## wulfenite (PbMoO4) [I41/a]
LDA results
remark: the highest polar mode's
zone-centre transverse optical phonon frequency: 769 cm-1